[PET-OMat-S (machine-learned potential)] rhombohedral Ba₃Al₃SiGe₂ (R32): unit cell volume (hexagonal axes, 27 atoms) = 769.8 Å³
[DFT-r2SCAN] rhombohedral Sr₂BiSbO₆ (R-3): volume of the conventional unit cell (hexagonal axes) = 443.9 Å³, number of atoms in the cell = 30
[SevenNet-0 (machine-learned potential)] RuFeO3 (R3m): cell volume (hexagonal axes, 15 atoms) = 190.8 Å³
[PET-MAD-S 1.6 (machine-learned potential)] orthorhombic BAl₂P₂As (Imm2): unit cell volume = 218.3 Å³, number of formula units Z = 2
[DFT-PBEsol] Zn3Al3Sb2AsSe3 (Cm): volume of the conventional unit cell = 592.9 Å³, number of formula units Z = 2
[DFT-PBEsol] cubic KRb₃H₄ (Pm-3m): cell volume = 200.9 Å³, number of atoms in the cell = 8
[DFT-r2SCAN] Ti2WPd (Immm): unit cell volume = 123.8 Å³, number of formula units Z = 2, volume per atom = 15.47 Å³
[MACE-MPA-0 (machine-learned potential)] cubic V₄Co₇Ge₆ (Im-3m): conventional cell volume (Z = 2) = 435.6 Å³, volume per atom = 12.81 Å³
[vdW-DF-cx] hexagonal Hf₃ZrC₂N₂ (P-6m2): volume of the unit cell = 96.18 Å³, number of formula units Z = 1, volume per atom = 12.02 Å³
[DFT-r2SCAN] spinel Ni₃O₄: cell volume = 533.7 Å³, number of atoms in the cell = 56
[BEEF-vdW] cubic RuIr₇ (Fm-3m): volume of the conventional unit cell (32 atoms) = 465.0 Å³, volume per atom = 14.53 Å³
[MACE-MPA-0+D3(BJ) (machine-learned potential)] monoclinic CdHgZn₂TeSe₃ (Cm): cell volume V = 436.2 Å³, number of formula units Z = 2, volume per atom = 27.26 Å³
[DFT-r2SCAN] tetragonal ThSiO₄ (I4₁/amd): unit cell volume (24 atoms) = 323.5 Å³
[r2SCAN+rVV10] rhombohedral Ba₃AsI₃ (R3c): unit cell volume (hexagonal axes, 42 atoms) = 1687 Å³
[DFT-r2SCAN] tetragonal AuCd₄ (I4/mmm): volume of the conventional unit cell (Z = 2) = 206.8 Å³
[DFT-PBEsol] trigonal SrAu₂Ga₂Sn (P-3m1): unit cell volume (Z = 1) = 131.8 Å³
[DFT-r2SCAN] LaMg9Zn2 (I41/amd): unit cell volume = 1073 Å³, number of atoms in the cell = 48, volume per atom = 22.36 Å³
[DFT-r2SCAN] orthorhombic LaMn₂SbAs (Cmcm) (remark: doubtful): volume of the unit cell = 455.3 Å³, number of formula units Z = 4
[r2SCAN+D3(BJ)] tetragonal RuBi₄I₂ (I4/m): cell volume V (Z = 4) = 961.9 Å³
[GFN1-xTB (tight binding)] tetragonal InGaAl₂P₄ (P-42m): unit cell volume = 181.5 Å³, number of formula units Z = 1, volume per atom = 22.68 Å³
[DFT (LDA)] trigonal CdHgS₂ (P3m1): unit-cell volume = 96.87 Å³, number of atoms in the cell = 4
[HSE12s] tetragonal FeCo₄Ga₃ (P4/mmm) (remark: doubtful): volume of the conventional unit cell = 108.6 Å³, number of atoms in the cell = 8, volume per atom = 13.57 Å³
[DFT-r2SCAN] cubic Cs₂AgRhCl₆ (Fm-3m): unit cell volume (Z = 4) = 1058 Å³
[DFT-PBE] monoclinic Y₃InGa₃AlN₈ (Pm): conventional cell volume = 232.4 Å³, number of atoms in the cell = 16
[DFT-r2SCAN] tetragonal Mo₂ReTc (P4₂/mmc): unit-cell volume (Z = 2) = 121.6 Å³
[DFT-r2SCAN] LuGa(BO3)2 (R-3): unit-cell volume (hexagonal axes, Z = 3) = 297.3 Å³
[DFT-r2SCAN] FeAg7O2 (R-3m): cell volume (hexagonal axes) = 459.9 Å³, number of formula units Z = 3, volume per atom = 15.33 Å³
[DFT-PBEsol] triclinic Cs₂PbO₂ (P-1): unit cell volume = 556.7 Å³, number of atoms in the cell = 20
[DFT-PBEsol] trigonal Hf₂Ti₂Cu₃ (P3m1): unit cell volume = 107.9 Å³, number of formula units Z = 1
[r2SCAN+rVV10] rhombohedral Bi₂In₂Te₂Se₃ (R-3m): cell volume (hexagonal axes, Z = 3) = 856.4 Å³, volume per atom = 31.72 Å³
[r2SCAN+rVV10] trigonal BaGe₄O₉ (P321): unit cell volume (Z = 3) = 551.9 Å³
[vdW-DF] orthorhombic PdNiSi₂ (Pmn2₁): volume of the conventional unit cell = 116.1 Å³, number of atoms in the cell = 8